{"formula": "Sr4Ti4O11", "sg": "No. 38", "xc": "r²SCAN+U", "conventional cell volume [Å³]": 481.1, "number of formula units Z": 2}
{"formula": "InLi3O2", "sg": "No. 67", "xc": "SevenNet-0 (machine-learned potential)", "remark": "doubtful: it relaxed to a cell whose proportions differ from the given one's by over 8%", "unit cell volume (Z = 4) [Å³]": 346.5}
{"formula": "Cs2K2ZnP2", "sg": "No. 166", "xc": "HSE06", "conventional cell volume (hexagonal axes) [Å³]": 823.8, "number of atoms in the cell": 21}
{"formula": "stishovite (silicon(IV) oxide)", "sg": "No. 136", "xc": "BKS (force field)", "volume of the conventional unit cell (Z = 2) [Å³]": 45.75}
{"formula": "Rb2ZrO3 (rubidium metazirconate)", "sg": "No. 36", "xc": "r2SCAN", "cell volume V [Å³]": 469.4, "number of atoms in the cell": 24, "volume per atom [Å³]": 19.56}
{"formula": "BaMg6Zn4", "sg": "No. 187", "xc": "BEEF-vdW", "unit-cell volume (11 atoms) [Å³]": 249.1}
{"formula": "TaVMo2", "sg": "No. 51", "xc": "r2SCAN", "cell volume (8 atoms) [Å³]": 124.2}
{"formula": "w-boron nitride", "sg": "No. 186", "xc": "revPBE+D3(BJ)", "unit cell volume [Å³]": 23.27, "number of atoms in the cell": 4}
{"formula": "Nb4Au", "sg": "No. 166", "xc": "r2SCAN", "unit cell volume (hexagonal axes) [Å³]": 268.8, "number of atoms in the cell": 15}
{"formula": "PtNi2Cu3", "sg": "No. 187", "xc": "EAM (force field)", "conventional cell volume [Å³]": 71.51, "number of atoms in the cell": 6}
{"formula": "ordered Mg0.5Zn0.5O", "sg": "No. 59", "xc": "rigid-ion Morse (force field)", "volume of the conventional unit cell [Å³]": 74.30, "number of atoms in the cell": 8}
{"formula": "Sn2GeSi5", "sg": "Cmm2", "xc": "SCAN", "unit cell volume [Å³]": 376.1, "number of atoms in the cell": 16}
{"formula": "C5H5F3GaN", "sg": "No. 14", "xc": "rVV10", "unit cell volume [Å³]": 630.8, "number of formula units Z": 4, "volume per atom [Å³]": 10.51}
{"formula": "clausthalite (lead monoselenide)", "xc": "r²SCAN+SOC", "unit cell volume [Å³]": 233.3, "number of formula units Z": 4, "volume per atom [Å³]": 29.17}
{"formula": "Li2CdSnS4", "sg": "No. 121", "xc": "PBEsol+D3(BJ)", "volume of the conventional unit cell [Å³]": 343.3, "number of formula units Z": 2}
{"formula": "InB3Sb4", "sg": "No. 160", "xc": "PET-OMat-S (machine-learned potential)", "unit-cell volume (hexagonal axes) [Å³]": 532.3, "number of formula units Z": 3}
{"formula": "Sc5Co4Ni", "sg": "No. 123", "xc": "r2SCAN", "unit-cell volume (Z = 1) [Å³]": 155.1}
{"formula": "ZnSO4", "sg": "Pnma", "xc": "BLYP", "conventional cell volume [Å³]": 291.4, "number of atoms in the cell": 24}
{"formula": "Sc3CuSnSe7", "sg": "No. 173", "xc": "r2SCAN", "unit cell volume (Z = 2) [Å³]": 538.1}
{"formula": "SrCaAu4", "sg": "Immm", "xc": "r2SCAN", "cell volume V [Å³]": 288.2, "number of formula units Z": 2, "volume per atom [Å³]": 24.02}
{"formula": "ZrOsCoGa", "sg": "No. 216", "xc": "r2SCAN", "conventional cell volume (Z = 4) [Å³]": 236.4}
{"formula": "Cs6ZnSnTe6", "sg": "No. 8", "xc": "PBE", "volume of the conventional unit cell (28 atoms) [Å³]": 1415, "volume per atom [Å³]": 50.53}
{"formula": "Y6S3Te5Se", "sg": "No. 8", "xc": "rev-vdW-DF2", "cell volume V (Z = 2) [Å³]": 906.0}
{"formula": "LaMg6Ni6", "sg": "No. 71", "xc": "r2SCAN", "volume of the conventional unit cell (26 atoms) [Å³]": 407.9}
{"formula": "BaSrPbHfO6", "sg": "No. 216", "xc": "PBEsol", "volume of the unit cell [Å³]": 585.3, "number of atoms in the cell": 40, "volume per atom [Å³]": 14.63}
{"formula": "VB", "sg": "Pnma", "xc": "SevenNet-0 (machine-learned potential)", "unit-cell volume (8 atoms) [Å³]": 73.33}
{"formula": "IrPt4", "sg": "I4/m", "xc": "r2SCAN", "conventional cell volume [Å³]": 150.6, "number of formula units Z": 2}
{"formula": "In2GaP3", "sg": "No. 119", "xc": "PBE", "unit cell volume (12 atoms) [Å³]": 294.0}
{"formula": "cubic Laves phase uranium dialuminide", "xc": "PET-OMat-S (machine-learned potential)", "volume of the conventional unit cell [Å³]": 460.2, "number of formula units Z": 8}
{"formula": "Fr2CsK3Br6", "sg": "No. 12", "xc": "r2SCAN", "volume of the unit cell (24 atoms) [Å³]": 1033}
{"formula": "Zr5BeSn3", "sg": "P63/mcm", "xc": "r2SCAN", "cell volume V (Z = 2) [Å³]": 374.6, "volume per atom [Å³]": 20.81}
{"formula": "MoTi2Al", "sg": "No. 225", "xc": "MS2", "cell volume [Å³]": 253.1, "number of formula units Z": 4}